hybrid DFT (HSE06) predicts that CuIrTaO₆ (P4₂nm) has a calculated energy gap of 1.5 eV. r2SCAN+rVV10 predicts that LaOI (P4/nmm) has a shear modulus of 23.3 GPa, a tensile modulus of 56.5 GPa, a Poisson's ratio of 0.21, a D_calc of 5.94 g/cm³, a bulk modulus −V(∂P/∂V) of 23.9 GPa and an A^U of 2.8. DFT (r2SCAN) predicts that Fe₂Pt (C2/m) (remark: metallic, and in good metals electrons carry most of the heat) has a B/G ratio of 5.94, a speed of longitudinal sound waves of 4.36 km/s, a v_t of 1.62 km/s, a v_m of 1.83 km/s, a Debye temperature θ_D of 230 K and a minimum lattice thermal conductivity κ_min of 0.75 W/m-K. DFT (r2SCAN) predicts that BaSr₄ (C2/m) has a Sr–Sr nearest-neighbor distance of 4.15 Å and a d_NN(Ba–Sr) of 4.24 Å. HSE06 + spin-orbit coupling gives electrons in BaCaAs₂ (P-62m) a Seebeck coefficient S at T = 900 K and doping concentration 1e+18 cm⁻³ of -272 μV K⁻¹, a Seebeck coefficient S at T = 900 K and doping concentration 1e+19 cm⁻³ of -360 μV K⁻¹, a Seebeck coefficient S at T = 900 K and doping concentration 1e+20 cm⁻³ of -241 μV K⁻¹ and a Seebeck coefficient S at T = 900 K and doping concentration 1e+21 cm⁻³ of -50 μV K⁻¹. DFT (r2SCAN) predicts that La₃Pt₄As₂ (C2/m) has a reflectivity at 450 nm of 40 %, a reflectivity at 550 nm of 45 %, a reflectivity at 633 nm of 49 % and a reflectivity at 650 nm of 50 %. r2SCAN+rVV10 predicts that C16H12FeN6S4 (P21/c) has a density of states at the Fermi energy of 0.13 per eV per atom. r2SCAN with hybrid band edges predicts that amorphous Zr0.6Ta0.4O2.2 on 4H-SiC (remark: a learned potential made the glass; this method failed a lab check: barrier for electrons) has a conduction band offset (barrier for electrons) of 0.329 eV. hybrid DFT (HSE06) predicts that AgInF₄ (P2₁/c) has an electronic part of the relative permittivity (ε_el) of 2.44, a refractive index of 1.56, an optical anisotropy Δn of 0.029, a normal-incidence reflectance below the band gap of 0.048 and an electronic polarizability volume of 6.81 Å³ per formula unit. DFT (r2SCAN) gives Nb₁₁Pd₉Te₄ (C2/m) a D_calc of 8.56 g/cm³, a signed distance to the hull of all other phases (positive above) of 122 meV atom⁻¹, a cohesive energy (E_coh) of 5.16 eV atom⁻¹ and a D(E_F) of 0.78 per eV per atom. DFT (r2SCAN) predicts that InTaO4 (C2/m) has an E_hull of 55 meV atom⁻¹, a cohesive energy (E_coh) of 6.20 eV atom⁻¹, a D_calc of 6.99 g/cm³ and a SOC-corrected formation energy of -2.573 eV atom⁻¹. PBEsol+D3(BJ) gives BaMgIn₃ (I-4m2) (+1% biaxial strain in the (001) plane) a density of states within about 0.2 eV of the Fermi energy of 0.326 states/eV per atom, a strain energy E_s of 1.205 meV atom⁻¹ and a half-trace of the in-plane stress tensor (compression negative) of 0.765 GPa. DFT (r2SCAN) gives Gd₂TiO₅ (P2₁/c) a C11 of 175 GPa, a C12 of 126 GPa, a C13 of 47.4 GPa, a C22 of 251 GPa, a C23 of 81.6 GPa and a C33 of 160 GPa. DFT (r2SCAN) predicts that BaGa(BO₃)F₂ (P6₃/m) (at 600 K) has a frequency at which the normalised accumulated lattice thermal conductivity for 100 nm crystallites reaches 50% of 60 cm-1 and a frequency at which the normalised accumulated lattice thermal conductivity for 100 nm crystallites reaches 90% of 288 cm-1. r2SCAN+U and HSE06 gives SrNi(SO4)2 (R-3) a highest infrared-active longitudinal optical mode frequency of 1211 cm-1. HLE16 gives InC₃O₆H₃ (R3m) an electron effective mass m* of 0.72 m0.